| crystal | symmetry | theory | result |
|---|---|---|---|
| trigonal CaBiSbO6 | P312, #149 | r2SCAN+rVV10 | unit-cell volume 125.0 Å³; number of atoms in the cell 9 |
| tetragonal HfSnO4 | P4/mmm, #123 | PBE | unit-cell volume 67.06 Å³; number of formula units Z 1; volume per atom 11.18 Å³ |